LuSn2 (space group Cmcm) by DFT-r2SCAN => volume of the conventional unit cell (12 atoms) 299.8 Å³, volume per atom 24.98 Å³
tetragonal Hf4Pd (space group No. 139) by MACE-MPA-0 (machine-learned potential) => volume of the conventional unit cell (10 atoms) 206.1 Å³
tetragonal MgCdRh8Zn4Sn2 (space group No. 139) by r2SCAN+D3(BJ)-ATM+SOC => volume of the conventional unit cell 464.4 Å³, number of formula units Z 2
tetragonal MnNb2O6 (space group No. 136) by r2SCAN+rVV10 => volume of the conventional unit cell (Z = 2) 208.7 Å³, volume per atom 11.59 Å³
cubic Rb2LiCoF6 (space group No. 225) by r2SCAN+U => volume of the conventional unit cell (Z = 4) 544.8 Å³
orthorhombic In2AgP (space group No. 63) by MS-PBEl => volume of the conventional unit cell (16 atoms) 359.4 Å³
hexagonal LaSBr (space group No. 186) by r2SCAN+D4 => volume of the conventional unit cell (Z = 2) 202.7 Å³
MgZn5Se6 (space group Pmm2) by DFT-PBE (remark: doubtful: the cell isn't fully relaxed) => volume of the conventional unit cell (Z = 1) 293.2 Å³, volume per atom 24.43 Å³
tetragonal Ag2MnSnS4 (space group No. 82) by DFT-r2SCAN => volume of the conventional unit cell 377.4 Å³, number of formula units Z 2
tetragonal La9ScMg2 (space group No. 123) by DFT-r2SCAN => volume of the conventional unit cell 406.6 Å³, number of atoms in the cell 12
infinite-layer BaCuO2 by r2SCAN+U => volume of the conventional unit cell 60.56 Å³, number of atoms in the cell 4
Th2OsCl2 (space group P-3m1) by r2SCAN+rVV10 => volume of the conventional unit cell 139.2 Å³, number of formula units Z 1
LuZrTi2P2 (space group I4mm) by DFT-r2SCAN => volume of the conventional unit cell (12 atoms) 205.0 Å³
Mn6Co5Ga (space group Cmmm) by DFT-r2SCAN => volume of the conventional unit cell 294.7 Å³, number of atoms in the cell 24, volume per atom 12.28 Å³
ScSnS3 (space group R-3) by r2SCAN+rVV10 => volume of the conventional unit cell (hexagonal axes) 730.5 Å³, number of atoms in the cell 30
trigonal CoNi2Al6 (space group No. 164) by DFT-PBE => volume of the conventional unit cell (9 atoms) 137.1 Å³
Mn2CrSbO6 (space group P21/c) by r2SCAN+U+rVV10 => volume of the conventional unit cell (20 atoms) 211.2 Å³
trigonal Ga2InN3 (space group No. 164) by GFN1-xTB (tight binding) => volume of the conventional unit cell 72.25 Å³, number of formula units Z 1
Ga2AlP2Sb (space group Imm2) by MACE-MPA-0 (machine-learned potential) => volume of the conventional unit cell (Z = 2) 281.7 Å³
PCl5 (space group P21/c) by PBE+D3(BJ) (remark: doubtful) => volume of the conventional unit cell (24 atoms) 697.2 Å³
monoclinic Tm4MgS7 (space group No. 8) by DFT-r2SCAN => volume of the conventional unit cell (24 atoms) 509.0 Å³
orthorhombic Al3NP2 (space group No. 44) by vdW-DF2 => volume of the conventional unit cell (Z = 2) 209.1 Å³
orthorhombic Ti2NbAl3 (space group No. 65) by DFT-PBEsol => volume of the conventional unit cell 191.2 Å³, number of atoms in the cell 12
monoclinic La3BiTe2 (space group No. 12) by PET-OMAD-S (machine-learned potential) => volume of the conventional unit cell (Z = 2) 403.2 Å³
MgHgS2 (space group I41/amd) by DFT-PBEsol => volume of the conventional unit cell 307.4 Å³, number of formula units Z 4
hexagonal ZrWN2 (space group No. 174) by MACE-MPA-0 (machine-learned potential) => volume of the conventional unit cell (12 atoms) 139.2 Å³
tetragonal YSc2InN4 (space group No. 139) by DFT-PBEsol => volume of the conventional unit cell 198.2 Å³, number of formula units Z 2
hexagonal YFe3NiC (space group No. 191) by DFT-PBE => volume of the conventional unit cell (Z = 2) 148.6 Å³
B3 MgO by rigid-ion Morse (force field) => volume of the conventional unit cell 97.00 Å³, number of formula units Z 4, volume per atom 12.12 Å³
CaMg3Te4 (space group R-3m) by r2SCAN+rVV10 => volume of the conventional unit cell (hexagonal axes) 658.6 Å³, number of formula units Z 3
tetragonal BaO (space group No. 129) by PET-MAD-S 1.6+D3(BJ) (machine-learned potential) => volume of the conventional unit cell 79.28 Å³, number of atoms in the cell 4, volume per atom 19.82 Å³
tetragonal Mn5CoNi4 (space group No. 83) by PET-OMat-S (machine-learned potential) => volume of the conventional unit cell 122.4 Å³, number of atoms in the cell 10, volume per atom 12.24 Å³